Computed values

With DFT (r2SCAN), we obtain for tetragonal ordered Mg0.5Cd0.5S (#115) (at a temperature of 300 K) a phonon frequency at which cumulative κ_lat reaches 50% of the total of 42 1/cm and a phonon frequency at which cumulative κ_lat reaches 90% of the total of 124 1/cm. Calculations on rhombohedral Ni2ScSbO6 (#146) (at a temperature of 300 K) with r²SCAN+U yield a phonon frequency at which cumulative κ_lat reaches 50% of the total of 75 1/cm and a phonon frequency at which cumulative κ_lat reaches 90% of the total of 152 1/cm. With DFT (r2SCAN), we obtain for K2LiVO4 (C2/m) (at 300 K) a phonon frequency at which cumulative κ_lat reaches 50% of the total of 57 1/cm and a phonon frequency at which cumulative κ_lat reaches 90% of the total of 204 1/cm. With DFT (r2SCAN), we obtain for monoclinic Ca2PdNbO6 (#11) (at a temperature of 600 K) a phonon frequency at which cumulative κ_lat reaches 50% of the total of 76 1/cm and a phonon frequency at which cumulative κ_lat reaches 90% of the total of 291 1/cm. With DFT (r2SCAN), we obtain for Sr2AgSbO6 (P21/c) (at 300 K) a phonon frequency at which cumulative κ_lat reaches 50% of the total of 58 1/cm and a phonon frequency at which cumulative κ_lat reaches 90% of the total of 178 1/cm. Calculations on BeGaAlSe4 (I-4) (at 300 K) with DFT (r2SCAN) yield a phonon frequency at which cumulative κ_lat reaches 50% of the total of 47 1/cm and a phonon frequency at which cumulative κ_lat reaches 90% of the total of 105 1/cm. Calculations on orthorhombic Rb2CuTaSe4 (#70) (at a temperature of 300 K) with r²SCAN+rVV10 yield a phonon frequency at which cumulative κ_lat reaches 50% of the total of 28 1/cm and a phonon frequency at which cumulative κ_lat reaches 90% of the total of 74 1/cm. Calculations on orthorhombic LaY7O12 (#24) (at a temperature of 600 K) with DFT (r2SCAN) yield a phonon frequency at which cumulative κ_lat reaches 50% of the total of 51 1/cm and a phonon frequency at which cumulative κ_lat reaches 90% of the total of 124 1/cm. With r²SCAN+rVV10, we obtain for monoclinic SbAsP2 (#8) (at a temperature of 600 K) a phonon frequency at which cumulative κ_lat reaches 50% of the total of 51 1/cm and a phonon frequency at which cumulative κ_lat reaches 90% of the total of 118 1/cm. Calculations on cubic PbTe2 (#205) (at a temperature of 300 K) with r²SCAN+rVV10 yield a phonon frequency at which cumulative κ_lat reaches 50% of the total of 38 1/cm and a phonon frequency at which cumulative κ_lat reaches 90% of the total of 80 1/cm. With DFT (r2SCAN), we obtain for orthorhombic Li4TaN3 (#73) (at a temperature of 300 K) a phonon frequency at which cumulative κ_lat reaches 50% of the total of 60 1/cm and a phonon frequency at which cumulative κ_lat reaches 90% of the total of 251 1/cm. Calculations on pseudobrookite Sc2TiO5 (at a temperature of 300 K) with DFT (r2SCAN) yield a phonon frequency at which cumulative κ_lat reaches 50% of the total of 83 1/cm and a phonon frequency at which cumulative κ_lat reaches 90% of the total of 280 1/cm. With DFT (r2SCAN), we obtain for tetragonal BaMn2As2 (#139) (at a temperature of 600 K) a phonon frequency at which cumulative κ_lat reaches 50% of the total of 55 1/cm and a phonon frequency at which cumulative κ_lat reaches 90% of the total of 155 1/cm. Calculations on monoclinic Y2O2(SO4) (#15) (at a temperature of 300 K) with DFT (r2SCAN) yield a phonon frequency at which cumulative κ_lat reaches 50% of the total of 91 1/cm and a phonon frequency at which cumulative κ_lat reaches 90% of the total of 377 1/cm. Calculations on monoclinic CeH2CP2O6 (#12) (at a temperature of 600 K) with r²SCAN+U yield a phonon frequency at which cumulative κ_lat reaches 50% of the total of 54 1/cm. Calculations on orthorhombic Na2UO4 (#55) (at a temperature of 300 K) with DFT (r2SCAN) yield a phonon frequency at which cumulative κ_lat reaches 50% of the total of 80 1/cm and a phonon frequency at which cumulative κ_lat reaches 90% of the total of 401 1/cm. With r²SCAN+U, we obtain for trigonal MnAlIrO6 (#163) (at a temperature of 600 K) a phonon frequency at which cumulative κ_lat reaches 50% of the total of 95 1/cm and a phonon frequency at which cumulative κ_lat reaches 90% of the total of 297 1/cm. Calculations on rhombohedral BeP2N4 (#148) (at a temperature of 600 K) with DFT (r2SCAN) yield a phonon frequency at which cumulative κ_lat reaches 50% of the total of 129 1/cm and a phonon frequency at which cumulative κ_lat reaches 90% of the total of 294 1/cm. Calculations on rhombohedral Tl2Nb6VCl18 (#148) (at a temperature of 600 K) with r²SCAN+U yield a phonon frequency at which cumulative κ_lat reaches 50% of the total of 62 1/cm and a phonon frequency at which cumulative κ_lat reaches 90% of the total of 229 1/cm. With DFT (r2SCAN), we obtain for orthorhombic CaTiN2 (#59) (at a temperature of 600 K) a phonon frequency at which cumulative κ_lat reaches 50% of the total of 139 1/cm and a phonon frequency at which cumulative κ_lat reaches 90% of the total of 582 1/cm. Calculations on orthorhombic ZnInMoO4 (#74) (at a temperature of 300 K) with r²SCAN+U yield a phonon frequency at which cumulative κ_lat reaches 50% of the total of 55 1/cm and a phonon frequency at which cumulative κ_lat reaches 90% of the total of 137 1/cm. With DFT (r2SCAN), we obtain for rhombohedral AuAlS2 (#166) (at a temperature of 600 K) a phonon frequency at which cumulative κ_lat reaches 50% of the total of 82 1/cm and a phonon frequency at which cumulative κ_lat reaches 90% of the total of 222 1/cm. Calculations on orthorhombic La3O4Br (#63) (at a temperature of 300 K) with DFT (r2SCAN) yield a phonon frequency at which cumulative κ_lat reaches 50% of the total of 70 1/cm and a phonon frequency at which cumulative κ_lat reaches 90% of the total of 202 1/cm. Calculations on triclinic BaLaZnNbO6 (#1) (at a temperature of 300 K) with DFT (r2SCAN) yield a phonon frequency at which cumulative κ_lat reaches 50% of the total of 48 1/cm and a phonon frequency at which cumulative κ_lat reaches 90% of the total of 226 1/cm.